[DFT-r2SCAN] WNi9Ga2 (P4/mmm): B0 = 223 GPa
[DFT-r2SCAN] VCrGe2O8 (Imm2): B0 = 250 GPa